Simulation summary

## Bi2Pb3Po2S4 in #166
the study of doping limits (r²SCAN+rVV10, against HSE06's band edges) results
depth of the n-type pinning level below the bottom of the conduction band: -0.19 eV
Fermi-level limit for hole doping, measured upward from the top of the valence band: 0.38 eV

## CdCu2GeSSe3 in #8
the study of doping limits (r²SCAN, against HSE06's band edges) results
depth of the n-type pinning level below the bottom of the conduction band: 0.282 eV
Fermi-level limit for hole doping, measured upward from the top of the valence band: 0.09 eV

## Y2HfO5 in Cmcm
the study of doping limits (r²SCAN, against HSE06's band edges) results
depth of the n-type pinning level below the bottom of the conduction band: 0.60 eV
Fermi-level limit for hole doping, measured upward from the top of the valence band: 2.01 eV

## In2S3SeZn in #10
the study of doping limits (r²SCAN+rVV10, against HSE06's band edges) results
depth of the n-type pinning level below the bottom of the conduction band: 0.00 eV
Fermi-level limit for hole doping, measured upward from the top of the valence band: 1.10 eV
larger of the doping-limit offsets EC − E_lim(n) and E_lim(p) − EV: 1.10 eV

## Hg4SiS6 in Cc
the study of doping limits (r²SCAN, against HSE06's band edges) results
depth of the n-type pinning level below the bottom of the conduction band: -0.58 eV

## Al2GeO5 in #63
the study of doping limits (r²SCAN, against HSE06's band edges) results
depth of the n-type pinning level below the bottom of the conduction band: 2.24 eV
Fermi-level limit for hole doping, measured upward from the top of the valence band: 2.23 eV

## Na2Te2O5 in C2/c
the study of doping limits (r²SCAN, against HSE06's band edges) results
depth of the n-type pinning level below the bottom of the conduction band: 1.38 eV
Fermi-level limit for hole doping, measured upward from the top of the valence band: 0.85 eV

## Al2InSb3 in #9
the study of doping limits (r²SCAN+rVV10, against HSE06's band edges) results
depth of the n-type pinning level below the bottom of the conduction band: 0.10 eV
Fermi-level limit for hole doping, measured upward from the top of the valence band: -0.59 eV